2H-SnS2 (P-3m1), carriers: electrons, per-atom: 0.05 / DFT (r2SCAN) / superconducting temperature with 0.05 electrons per atom in r2SCAN 8.8 K / superconducting temperature by anisotropic theory with 0.05 electrons per atom in r2SCAN 8.8 K / electron-phonon coupling λ with 0.05 electrons per atom in r2SCAN 0.76 / logarithmic mean energy of the phonons that couple with 0.05 electrons per atom in r2SCAN 18.2 meV